First-principles data

- Ti3Cu4Si2 (P-62m): r²SCAN spectral reflectance R(λ) at 450 nm 47 %, spectral reflectance R(λ) at 550 nm 57 %, spectral reflectance R(λ) at 633 nm 58 %, spectral reflectance R(λ) at 650 nm 58 %
- VPb2 (Fddd), on the lattice of TaPb2: r²SCAN density of electronic states g(E) within roughly 0.4 eV on either side of the Fermi level 0.868 states/eV per atom, spin polarisation of the electronic states near the Fermi level 28.59 %, highest spin moment of any atom 2.109 μ_B